Calculated properties

r2SCAN shifted to the HSE06 gap predicts that orthorhombic ordered Mg0.25Cd0.75O [Cmmm] has a long-wavelength refractive index of 2.13, an ion-clamped dielectric constant of 4.54, a 589 nm refractive index of 2.24, a static electronic birefringence of 0.022, a birefringence at 589 nm of 0.026 and an energy at which direct absorption first reaches 1 per micrometre of 2.85 eV.
r2SCAN+rVV10 shifted to the HSE06 gap predicts that monoclinic C7H6FNO4 [C2/c] has a long-wavelength refractive index of 1.68, an ion-clamped dielectric constant of 2.82, a 589 nm refractive index of 1.71, a static electronic birefringence of 0.389, a birefringence at 589 nm of 0.423 and an Abbe number of 29.
r2SCAN+rVV10 shifted to the HSE06 gap gives triclinic C31H41ClCuN5O [P1] a long-wavelength refractive index of 1.71, an ion-clamped dielectric constant of 2.91, a 589 nm refractive index of 1.75, a static electronic birefringence of 0.114, a birefringence at 589 nm of 0.148 and an Abbe number of 18.
r2SCAN+rVV10 shifted to the HSE06 gap predicts that monoclinic AuCs4HCl2 [P2/m] has a long-wavelength refractive index of 1.73, an ion-clamped dielectric constant of 3.00, a 589 nm refractive index of 1.79, a static electronic birefringence of 0.006, a birefringence at 589 nm of 0.010 and an Abbe number of 18.
r2SCAN shifted to the HSE06 gap gives monoclinic MoLaO4F [C2/m] a long-wavelength refractive index of 1.81, an ion-clamped dielectric constant of 3.26, a 589 nm refractive index of 1.84, a static electronic birefringence of 0.078, a birefringence at 589 nm of 0.084 and an Abbe number of 32.
r2SCAN+rVV10 shifted to the HSE06 gap predicts that orthorhombic SnNa2Cs3P3 [Cmce] has a long-wavelength refractive index of 2.51, an ion-clamped dielectric constant of 6.32, a 589 nm refractive index of 3.02, a static electronic birefringence of 0.101, a birefringence at 589 nm of 0.275 and an energy at which direct absorption first reaches 1 per micrometre of 2.11 eV.
r2SCAN+rVV10 shifted to the HSE06 gap gives orthorhombic SbAsTe3 [Pnma] a long-wavelength refractive index of 5.21, an ion-clamped dielectric constant of 27.1, a 589 nm refractive index of 5.37, a static electronic birefringence of 1.070, a birefringence at 589 nm of 0.931 and an energy at which direct absorption first reaches 1 per micrometre of 0.88 eV.
r2SCAN+U shifted to the HSE06 gap predicts that triclinic Mn4CaO8 [P-1] has a long-wavelength refractive index of 2.13, an ion-clamped dielectric constant of 4.52, a 589 nm refractive index of 2.23, a static electronic birefringence of 0.383, a birefringence at 589 nm of 0.467 and an energy at which direct absorption first reaches 1 per micrometre of 2.78 eV.
r2SCAN shifted to the HSE06 gap gives trigonal TlKTeO3 [P-3] a long-wavelength refractive index of 1.96, an ion-clamped dielectric constant of 3.85, a 589 nm refractive index of 2.03, a static electronic birefringence of 0.028, a birefringence at 589 nm of 0.022 and an Abbe number of 20.
r2SCAN+U shifted to the HSE06 gap gives Ni2HfSnO6 [R3] a long-wavelength refractive index of 2.03, an ion-clamped dielectric constant of 4.11, a 589 nm refractive index of 2.07, a static electronic birefringence of 0.025, a birefringence at 589 nm of 0.027 and an Abbe number of 36.
r2SCAN+rVV10 shifted to the HSE06 gap predicts that triclinic C15H17NO4 [P-1] has a long-wavelength refractive index of 1.76, an ion-clamped dielectric constant of 3.10, a 589 nm refractive index of 1.81, a static electronic birefringence of 0.231, a birefringence at 589 nm of 0.259 and an Abbe number of 23.
r2SCAN+rVV10 shifted to the HSE06 gap gives monoclinic ZnAgKCl4 [P21/m] a long-wavelength refractive index of 1.75, an ion-clamped dielectric constant of 3.05, a 589 nm refractive index of 1.77, a static electronic birefringence of 0.037, a birefringence at 589 nm of 0.038 and an Abbe number of 43.
r2SCAN shifted to the HSE06 gap + SOC gives K2PbGeBr6 [R3] a long-wavelength refractive index of 2.18, an ion-clamped dielectric constant of 4.77, a 589 nm refractive index of 2.47, a static electronic birefringence of 0.023, a birefringence at 589 nm of 0.053 and an energy at which direct absorption first reaches 1 per micrometre of 1.77 eV.
r2SCAN+rVV10 shifted to the HSE06 gap gives monoclinic C5H5N5 [P21/c] a long-wavelength refractive index of 1.76, an ion-clamped dielectric constant of 3.11, a 589 nm refractive index of 1.80, a static electronic birefringence of 0.288, a birefringence at 589 nm of 0.308 and an Abbe number of 33.
r2SCAN+U shifted to the HSE06 gap gives monoclinic RuMnLi2O6 [C2] a long-wavelength refractive index of 2.75, an ion-clamped dielectric constant of 7.55, a 589 nm refractive index of 2.54, a static electronic birefringence of 0.631, a birefringence at 589 nm of 0.964 and an energy at which direct absorption first reaches 1 per micrometre of 1.60 eV.
r2SCAN+rVV10 shifted to the HSE06 gap gives KTlSiSeS2 [C2/m] a long-wavelength refractive index of 2.30, an ion-clamped dielectric constant of 5.30, a 589 nm refractive index of 2.46, a static electronic birefringence of 0.117, a birefringence at 589 nm of 0.154 and an Abbe number of 10.
r2SCAN shifted to the HSE06 gap gives Ca3TeO6 [R-3] a long-wavelength refractive index of 1.77, an ion-clamped dielectric constant of 3.13, a 589 nm refractive index of 1.79, a static electronic birefringence of 0.012, a birefringence at 589 nm of 0.013 and an Abbe number of 49.
r2SCAN shifted to the HSE06 gap gives orthorhombic Mo2DyKO8 [Pbcn] a long-wavelength refractive index of 1.95, an ion-clamped dielectric constant of 3.78, a 589 nm refractive index of 1.99, a static electronic birefringence of 0.017, a birefringence at 589 nm of 0.015 and an Abbe number of 29.
r2SCAN+rVV10 shifted to the HSE06 gap gives triclinic C7H5NdO7S [P-1] a long-wavelength refractive index of 1.80, an ion-clamped dielectric constant of 3.23, a 589 nm refractive index of 1.84, a static electronic birefringence of 0.313, a birefringence at 589 nm of 0.359 and an Abbe number of 24.
r2SCAN+U shifted to the HSE06 gap predicts that Fe3O4 [Imma] has a long-wavelength refractive index of 2.41, an ion-clamped dielectric constant of 5.82, a 589 nm refractive index of 2.34, a static electronic birefringence of 0.131, a birefringence at 589 nm of 0.180 and an energy at which direct absorption first reaches 1 per micrometre of 1.47 eV. In experiments on Fe3O4 (Fd-3m), the refractive index is 2.42 (at 589 nm, 298 K).
r2SCAN shifted to the HSE06 gap predicts that trigonal MoScLaO6 [P312] has a long-wavelength refractive index of 2.18, an ion-clamped dielectric constant of 4.77, a 589 nm refractive index of 2.27, a static electronic birefringence of 0.057, a birefringence at 589 nm of 0.061 and an Abbe number of 18.
r2SCAN+rVV10 shifted to the HSE06 gap gives monoclinic AgTbBaS3 [C2/m] a long-wavelength refractive index of 2.43, an ion-clamped dielectric constant of 5.91, a 589 nm refractive index of 2.61, a static electronic birefringence of 0.022, a birefringence at 589 nm of 0.084 and an energy at which direct absorption first reaches 1 per micrometre of 2.60 eV.
r2SCAN+U shifted to the HSE06 gap predicts that triclinic MnLiHP2O7 [P-1] has a long-wavelength refractive index of 1.63, an ion-clamped dielectric constant of 2.65, a 589 nm refractive index of 1.64, a static electronic birefringence of 0.048, a birefringence at 589 nm of 0.049 and an Abbe number of 73.
r2SCAN+U shifted to the HSE06 gap gives monoclinic Sr2MnB2O6 [C2/m] a long-wavelength refractive index of 1.76, an ion-clamped dielectric constant of 3.10, a 589 nm refractive index of 1.78, a static electronic birefringence of 0.062, a birefringence at 589 nm of 0.065 and an Abbe number of 55.